{"compound": "anti-rutile Ti₂N", "method": "DFT-LDA", "unit-cell volume [Å³]": 70.55, "number of formula units Z": 2}